Simulation summary

| Compound | Space group | Functional | Result |
|---|---|---|---|
| ordered GaTe0.5S0.5 | P4/mmm | PET-OMat-S (machine-learned potential) | conventional cell volume 90.32 Å³; number of atoms in the cell 4 |
| SnIrMn2Sc3Ge2 | Amm2 | PET-OMat-S (machine-learned potential) | conventional cell volume 319.5 Å³; number of formula units Z 2; volume per atom 17.75 Å³ |
| Ni3ZrHf2Si3 | P21/m | PBE | conventional cell volume (Z = 2) 265.5 Å³ |
| AlGa2Ca4 | R-3m | PBEsol | conventional cell volume (hexagonal axes, Z = 3) 564.7 Å³ |
| Cu2LuLaO5 | Cm | r2SCAN | conventional cell volume 232.0 Å³; number of formula units Z 2 |
| Fr2PdCl5 | P4/mmm | r2SCAN+rVV10 | conventional cell volume (Z = 1) 267.2 Å³ |
| MnCs2S2 | Ibam | PET-OMat-S+D3(BJ) (machine-learned potential) | conventional cell volume (20 atoms) 646.3 Å³ |
| CaKCO3F | P-6m2 | vdW-DF-cx | conventional cell volume 99.77 Å³; number of atoms in the cell 7; volume per atom 14.25 Å³ |
| ZrNb2Sr3O9 | P-3m1 | SevenNet-l3i5 (machine-learned potential) | conventional cell volume 210.4 Å³; number of formula units Z 1 |
| CaB6O10 | Pm | r2SCAN | conventional cell volume (17 atoms) 157.6 Å³; volume per atom 9.270 Å³ |
| ScCrB2O6 | R-3 | r2SCAN | conventional cell volume (hexagonal axes, 30 atoms) 279.9 Å³; volume per atom 9.330 Å³ |
| PbO | Pnma | r2SCAN+rVV10 | conventional cell volume 150.2 Å³; number of formula units Z 4; volume per atom 18.78 Å³ |
| Pd | Cmcm | PBEsol | conventional cell volume (4 atoms) 58.40 Å³ |
| Al4Se3 | Pnnm | r2SCAN+rVV10 | conventional cell volume 607.3 Å³; number of atoms in the cell 28 |
| La2SH4 | R-3m | TM | conventional cell volume (hexagonal axes, 21 atoms) 302.2 Å³ |
| TbNbO4 | C2/c | r2SCAN | conventional cell volume 297.8 Å³; number of atoms in the cell 24 |
| YPtSn | F-43m | MACE-MPA-0 (machine-learned potential) | conventional cell volume 301.5 Å³; number of atoms in the cell 12 |
| zinc-blende GaAs | F-43m | LDA | conventional cell volume (8 atoms) 177.6 Å³ |
| RhTa | Pmma | N12 | conventional cell volume (Z = 6) 185.8 Å³ |
| chalcopyrite MgSiN2 | - | PBE | conventional cell volume 172.7 Å³; number of formula units Z 4 |
| PtRu6Rh | P-6m2 | PET-OMat-S (machine-learned potential) | conventional cell volume 112.0 Å³; number of formula units Z 1 |
| AlNb | Cm | MACE-MPA-0 (machine-learned potential) | conventional cell volume 202.7 Å³; number of formula units Z 6 |
| cubic Ag3PO4 | - | r2SCAN | conventional cell volume 218.1 Å³; number of atoms in the cell 16; volume per atom 13.63 Å³ |
| Ta5W3N6 | C2/m | PBEsol | conventional cell volume (28 atoms) 315.2 Å³ |
| Ti2Ge3O10 | Pmn21 | r2SCAN | conventional cell volume (Z = 2) 292.2 Å³ |
| Cu4Pd2La3 | C2/m | r2SCAN | conventional cell volume 382.9 Å³; number of formula units Z 2 |
| Zn5Se3Cl4 | C2/m | HSE06 | conventional cell volume 1268 Å³; number of atoms in the cell 48 |
| Ni5Co2Fe | Cmmm | r2SCAN | conventional cell volume 172.1 Å³; number of formula units Z 2 |
| CuAu4 | I4/mmm | r2SCAN+SOC | conventional cell volume (10 atoms) 161.9 Å³; volume per atom 16.19 Å³ |
| Ca2PF | P3m1 | r2SCAN | conventional cell volume (4 atoms) 95.44 Å³ |
| WMo2 | Fmmm | r2SCAN | conventional cell volume (12 atoms) 188.7 Å³ |
| Cr6CsTe8 | P-3 | PBEsol | conventional cell volume 358.1 Å³; number of atoms in the cell 15 |